{"compound": "NaZn2AlSe3S", "space_group": "Cm", "method": "LDA", "unit cell volume (Z = 2) [Å³]": 361.2}
{"compound": "SnGeSi4", "space_group": "P3m1", "method": "r2SCAN", "conventional cell volume [Å³]": 136.6, "number of formula units Z": 1, "volume per atom [Å³]": 22.76}